DFT results

[DFT-r2SCAN] IrCo6Fe5 (Cmmm): nearest-neighbour bond length d(Fe–Co) = 2.44 Å, nearest-neighbour bond length d(Co–Ir) = 2.52 Å
[DFT-r2SCAN] Ni2Sc2O7 (Fd-3m): nearest-neighbour bond length d(Ni–O) = 1.85 Å, nearest-neighbour bond length d(Sc–O) = 2.05 Å
[r²SCAN+rVV10] InBiTl2Br6 (R3): nearest-neighbour bond length d(Bi–Br) = 2.82 Å, nearest-neighbour bond length d(In–Br) = 3.15 Å, nearest-neighbour bond length d(Tl–Br) = 3.31 Å
[r²SCAN+rVV10] Ba4AsP2 (I-42d): nearest-neighbour bond length d(Ba–P) = 3.23 Å, nearest-neighbour bond length d(Ba–As) = 3.28 Å
[DFT-r2SCAN] BaSrAm2O6 (P21/m): nearest-neighbour bond length d(Am–O) = 2.16 Å, nearest-neighbour bond length d(Sr–O) = 2.54 Å, nearest-neighbour bond length d(Ba–O) = 2.67 Å
[DFT-r2SCAN] SnPd3Sr2 (R-3m): nearest-neighbour bond length d(Pd–Sn) = 2.77 Å, nearest-neighbour bond length d(Sr–Pd) = 3.20 Å
[DFT-r2SCAN] K2SbO6P (Pnma): nearest-neighbour bond length d(P–O) = 1.50 Å, nearest-neighbour bond length d(Sb–O) = 1.97 Å, nearest-neighbour bond length d(K–O) = 2.63 Å
[DFT-r2SCAN] ZnAgCa6 (I4/mmm): nearest-neighbour bond length d(Ca–Ag) = 3.19 Å, nearest-neighbour bond length d(Ca–Zn) = 3.19 Å, minimum Ca–Ca interatomic distance = 3.55 Å
[DFT-r2SCAN] Pt8IrV2 (C2/m): nearest-neighbour bond length d(V–Pt) = 2.65 Å, minimum Pt–Pt interatomic distance = 2.68 Å, nearest-neighbour bond length d(Ir–Pt) = 2.74 Å
[DFT-r2SCAN] ZnTa3 (P4/mmm): nearest-neighbour bond length d(Ta–Zn) = 2.80 Å, minimum Ta–Ta interatomic distance = 2.82 Å
[r²SCAN+rVV10] Be2PbCs2Se4 (C2/m): nearest-neighbour bond length d(Be–Se) = 2.18 Å, nearest-neighbour bond length d(Pb–Se) = 3.01 Å, nearest-neighbour bond length d(Cs–Se) = 3.53 Å
[r²SCAN+rVV10] Cs4OF2 (Pbam): nearest-neighbour bond length d(Cs–O) = 2.78 Å, nearest-neighbour bond length d(Cs–F) = 2.98 Å
[r²SCAN+rVV10] Mn2EuO8 (P-3m1): nearest-neighbour bond length d(Mn–O) = 1.57 Å, nearest-neighbour bond length d(Eu–O) = 2.34 Å
[r²SCAN+U] NiYSrO4 (I4mm): nearest-neighbour bond length d(Ni–O) = 1.88 Å, nearest-neighbour bond length d(Y–O) = 2.24 Å, nearest-neighbour bond length d(Sr–O) = 2.36 Å
[DFT-r2SCAN] InScS2 (P6_3/mmc): nearest-neighbour bond length d(Sc–S) = 2.59 Å, nearest-neighbour bond length d(In–S) = 3.14 Å
[DFT-r2SCAN] Pd2MnNb (P4/mmm): nearest-neighbour bond length d(Nb–Mn) = 2.77 Å, minimum Pd–Pd interatomic distance = 2.77 Å